DFT results

| compound | space group | theory | remark | result |
|---|---|---|---|---|
| SrNiGe | P4/nmm | r²SCAN | - | unit cell volume 131.4 Å³; number of formula units Z 2 |
| YSc₄N₅ | No. 87 | PET-OMat-S (machine-learned potential) | - | unit-cell volume (Z = 2) 244.0 Å³ |
| TlInP2Se6 | P-1 | HSE06+D3 | D3 may have made this false | volume of the conventional unit cell (Z = 2) 510.2 Å³; volume per atom 25.51 Å³ |
| L10 PtPd | P4/mmm | EAM (force field) | - | cell volume V 29.49 Å³; number of formula units Z 1 |
| AgNbO₃ (silver niobate) | No. 221 | revPBE | - | unit cell volume 64.55 Å³; number of atoms in the cell 5 |
| ZrNbO₄F | No. 9 | r²SCAN | - | conventional cell volume (Z = 4) 360.4 Å³; volume per atom 12.87 Å³ |
| AgAlSe₂ (silver aluminum selenide) | No. 166 | GGA-PBEsol | - | volume of the conventional unit cell (hexagonal axes) 273.4 Å³; number of formula units Z 3; volume per atom 22.78 Å³ |
| SnZnSe2 | R3m | MACE-MPA-0+D3(BJ) (machine-learned potential) | - | unit-cell volume (hexagonal axes) 321.1 Å³; number of formula units Z 3 |
| Ba3RhZn3 | C2/m | r²SCAN | - | unit cell volume (28 atoms) 849.2 Å³; volume per atom 30.33 Å³ |
| CoGeS₃ | No. 20 | r²SCAN | - | unit cell volume (20 atoms) 421.4 Å³; volume per atom 21.07 Å³ |
| Ag₃Bi | No. 221 | r²SCAN | - | cell volume V 81.76 Å³; number of formula units Z 1 |
| SnSiC₂ | No. 25 | rev-vdW-DF2 | - | unit cell volume 61.20 Å³; number of formula units Z 1 |
| NaCoAs | No. 129 | LDA | - | volume of the unit cell 97.44 Å³; number of formula units Z 2 |
| rock-salt indium arsenide | No. 225 | r²SCAN | - | unit cell volume (8 atoms) 183.9 Å³ |
| SrMgGa | No. 62 | r²SCAN | - | unit cell volume 326.5 Å³; number of atoms in the cell 12 |
| Sc₂CS | No. 166 | r2SCAN+rVV10 | - | cell volume V (hexagonal axes, 12 atoms) 181.7 Å³; volume per atom 15.14 Å³ |
| ZrGa₂Ge | No. 139 | rev-vdW-DF2 | - | volume of the unit cell (8 atoms) 140.2 Å³ |
| Co3OCl4 | I212121 | r2SCAN+U | - | cell volume V 779.8 Å³; number of atoms in the cell 32; volume per atom 24.37 Å³ |
| Ir₈Ni₃ | No. 12 | r²SCAN | - | unit cell volume 294.0 Å³; number of atoms in the cell 22 |
| rutile titanium dioxide | - | revPBE | - | cell volume 64.84 Å³; number of formula units Z 2 |
| CsPbI₂Cl | No. 123 | r²SCAN | - | unit cell volume (Z = 1) 230.2 Å³; volume per atom 46.04 Å³ |
| SrMn₂P₂ | No. 164 | GGA-PBEsol | - | volume of the conventional unit cell 86.61 Å³; number of formula units Z 1 |
| TaRuRhAl | P4mm | PET-OMat-S (machine-learned potential) | - | unit cell volume (4 atoms) 59.35 Å³; volume per atom 14.84 Å³ |
| Li₇Ba₂Au | No. 160 | r²SCAN | - | conventional cell volume (hexagonal axes, 30 atoms) 870.3 Å³; volume per atom 29.01 Å³ |
| Cu₄MgGa₂Al₂O₄(AsO₄)₄ | No. 1 | r²SCAN | - | unit cell volume 446.2 Å³; number of atoms in the cell 33; volume per atom 13.52 Å³ |
| Pb₄SnS₅ | No. 139 | GGA-PBEsol | - | conventional cell volume (20 atoms) 504.4 Å³ |
| CaSc₂Ni₇Be₂ | No. 166 | r²SCAN | - | unit cell volume (hexagonal axes, 36 atoms) 460.1 Å³; volume per atom 12.78 Å³ |
| In | Pm-3m | r²SCAN | - | unit cell volume (1 atom) 27.74 Å³ |
| ScSn2TaO6 | Fm-3m | GGA-PBEsol | - | cell volume V (40 atoms) 527.3 Å³ |
| BaLaNaS₃ | No. 63 | GGA-PBEsol | - | unit cell volume 631.1 Å³; number of atoms in the cell 24; volume per atom 26.29 Å³ |
| NaMgRhH₆ | No. 216 | MACE-MPA-0 (machine-learned potential) | - | unit cell volume (36 atoms) 321.1 Å³ |
| BaBi₂SnS₆ | No. 15 | r²SCAN | - | volume of the conventional unit cell (40 atoms) 1230 Å³; volume per atom 30.74 Å³ |